Computed values

According to r²SCAN, Zr3Ta3FeGa2 in P-62m has a per-atom electron population of the occupied Ga(4s) states of 1.1, a DOS-weighted average of E − EF over occupied Ga 4s states of -6.52 eV, a per-atom electron population of the occupied Ga(4p) states of 2.5 and a DOS-weighted average of E − EF over occupied Ga 4p states of -2.18 eV.
According to r²SCAN, the (311) facet of half-Heusler LiAlSi (terminated by a half-occupied layer of Si over Li, from the bulk band edges) has a conduction band minimum below the vacuum level of 3.51 eV.
According to r²SCAN, SnO2-HfO2-In2O3-MgO glass (molar ratio 43.3:23.3:11.1:22.2) (remark: a learned potential made the glass) has a static k value of 15.850.
According to r2SCAN, for the best-conducting or the mean polarisation, CoTi4I3 in Amm2 (wavelength: 555, thickness: 200) (remark: above a zero of ε1 at 0.41 eV that is too damped to count) has a lowest plasmon energy ħω_p (highest-conductivity or averaged polarization) of 16.42 eV.
According to HSE, Cs3MoF6 in Fm-3m has a calculated band gap of 3.66 eV.
According to RPA+ on HSE06's orbitals, Ag interstitial migration in ordered ferroelectric Hf0.5Zr0.5O2 (singly positive) (remark: this method missed its lab check) has a ΔEm ([1 0 0] direction) of 1.26 eV.
According to HSE, a neutral missing Sn atom (site 2 of 3) in Sr2MgGa3Sn4 in C222 (30-atom simulation cell) has a density of states within about 0.4 eV of the Fermi energy of 0.301 states/eV per atom.
At the r2SCAN+rVV10 level, Ba2CuO2I in P21/m shows a shear modulus of 12.4 GPa, a Young's modulus of 33.1 GPa, a Poisson's ratio ν of 0.33, a density ρ of 4.94 g cm⁻³, a bulk modulus (K) of 32.1 GPa and an AU of 0.89.
According to GAM, LiTiTe2 in P-3m1 has a min. optical phonon freq. at Γ (imag. as negative) of 86.07 1/cm.
According to r²SCAN, Ba2Mg4In3Ga in C222 has a density of states within about 0.4 eV of the Fermi energy of 0.590 states/eV per atom.
At the r2SCAN+U+rVV10 level, LiV2I6 in C2 shows a mean atoms-in-molecules (AIM) charge on Li of 0.90 e, a mean atoms-in-molecules (AIM) charge on V of 1.33 e and a mean atoms-in-molecules (AIM) charge on I of -0.59 e.
At the r2SCAN+U level, Cs2UBr4F2 in C2/m shows a calculated direct band gap of 2.14 eV and a calculated band gap including spin-orbit coupling of 1.91 eV.
According to GGA-PBEsol, NbMo6 in Fmmm has a θD from the mean sound velocity of 449.3 K.
At the r²SCAN level, Sr3VN3 in Cmcm shows a band gap pressure coefficient of -0.9 meV/GPa, a calculated band gap volume deformation potential of 0.07 eV, a calculated hydrostatic deformation potential of the lowest direct gap (dE/d ln V) of 1.27 eV and a bulk modulus (K) of 76.9 GPa.
At the r2SCAN+rVV10 level, Ga2TeSe2 in Cc shows an E_hull of 40 meV per atom, a cohesive energy (E_coh) of 3.35 eV atom⁻¹, a density ρ of 5.30 g cm⁻³ and a DFT+SOC formation energy of -0.557 eV atom⁻¹.
At the r2SCAN+U+rVV10 level, FrNiI3 in P63/mmc shows an EFG tensor eigenvalue Vzz for Fr of 8.44 ×10²¹ V/m², a ηQ(Fr) of 0.01, an EFG tensor eigenvalue Vzz for Ni of 0.41 ×10²¹ V/m², a ηQ(Ni) of 0.11, a magnitude of CQ(Ni) of 1.60 MHz and a highest ν_NQR(Ni) of 0.800 MHz.
According to r2SCAN+rVV10, KEuPS4 in Pnma has an E_form of -1.35 eV atom⁻¹.
According to r2SCAN+rVV10, GdTmAg2Te4 in Cmm2 has a nearest-neighbour Ag–Te distance of 2.88 Å, a nearest-neighbour Tm–Te distance of 2.98 Å and a nearest-neighbour Gd–Te distance of 3.05 Å.
According to r²SCAN, Hf2Ti4In2N in I4/mmm has a ρλ product along the least favorable axis of 31.1 ×10⁻¹⁶ Ω m².
At the r²SCAN level, Ca3CdON2 in P4/mmm shows an EFG tensor eigenvalue Vzz for Cd of -38.1 ×10²¹ V/m², a ηQ(Cd) of 0.00, an EFG tensor eigenvalue Vzz for O of -2.21 ×10²¹ V/m², a ηQ(O) of 0.00, a magnitude of CQ(O) of 1.37 MHz and a highest ν_NQR(O) of 0.411 MHz.
According to r2SCAN with HSE06 band edges, a missing In atom in ZnInPS in R3m (remark: further charges may be stable) has a transition level ε(-/+) measured from the VBM of 0.85 eV, a transition level ε(-/+) measured down from the CBM of 0.84 eV, a transition level ε(3-/-) measured from the VBM of 1.58 eV and a transition level ε(3-/-) measured down from the CBM of 0.12 eV.
According to r2SCAN+rVV10, C6H7ClN2O2 in P-1 has an incompressibility of 19 GPa.
According to GGA-PBEsol, Ag2AlGaSTe3 in P1 has a calculated band gap of 0.74 eV.
According to r²SCAN, Sc2Pt2Si in C2/c has a 450 nm reflectance of 42 %, a 550 nm reflectance of 48 %, a 633 nm reflectance of 54 % and a 650 nm reflectance of 54 %.
According to r²SCAN, LaHfTaO6 in P-31c (at 300 kelvin) has a lattice thermal conductivity κL of an individual 100 nm crystallite along the a axis of 3.7 W/(m·K), a κL along b in a single 100 nm grain of 3.7 W/(m·K) and an intragranular κ_lat along the c axis (grain size 100 nm) of 2.9 W/(m·K).
According to r²SCAN, Mg3Zr12Ti in P4/mmm has a 450 nm reflectance of 54 %, a 550 nm reflectance of 56 %, a 633 nm reflectance of 60 % and a 650 nm reflectance of 61 %.
At the r2SCAN with HSE06 band edges level, a missing Sb atom in Pa3Rh3Sb4 in I-43d shows a transition level ε(+/2+) measured from the VBM of 0.38 eV and a transition level ε(+/2+) measured down from the CBM of 0.53 eV.
At the r²SCAN level, Y2C in Fd-3m shows a magnetic moment of 0.16 μB/atom.
At the r2SCAN+U level, SrFeRuO6 in P312 shows a DOS effective mass md* of the conduction band of 10 m_0, an electron effective density of states (Nc) at room temperature of 8.1e+20 per cm³, an energy of the next same-spin conduction band above the lowest conduction band of 0.22 eV, a mh* of 1.9 m_0, a m*_DOS,h of 3.7 m_0 and an effective density of states in the valence band at room temperature of 1.8e+20 per cm³.
According to r2SCAN+rVV10, the (0001) facet of Mg2Ga2Se5 in P-3m1 (terminated by Se over Ga) has an energy per unit area to cleave the crystal of 16.0 meV/Å² and a half the trace of the surface stress tensor (tensile positive) of 0.1 N/m.
At the r2SCAN+rVV10 with HSE06 band edges level, HfO2(10-1) (P21/c) grown on NaHF2(01-12) (R-3m) shows a valence-band offset (HfO2 minus NaHF2) of 3.62 eV and a conduction-band offset (HfO2 minus NaHF2) of -0.124 eV.
At the GGA-PBEsol level, Sr2GaAuN in P4/mmm shows a density of states within about 0.2 eV of the Fermi energy of 0.486 states/eV per atom, a G_VRH of 31.28 GPa, an isotropic Young's modulus in the Voigt–Reuss–Hill (VRH) scheme of 79.55 GPa, an elastic stiffness constant C11 of 109.3 GPa, an elastic stiffness constant C12 of 23.26 GPa and an elastic stiffness constant C13 of 35.16 GPa.